Calculations on Ge2SiC (R3m) with SevenNet-l3i5 (machine-learned potential) (remark: doubtful: it relaxed to a cell whose proportions differ from the given one's by over 8%) yield a cell volume (hexagonal axes) of 195.7 Å³, a number of formula units Z of 3 and a volume per atom of 16.31 Å³.
With SevenNet-0 (machine-learned potential), we obtain for LiGaZr2O6 (P4/mmm, #123) a volume of the unit cell of 138.7 Å³ and a number of formula units Z of 1.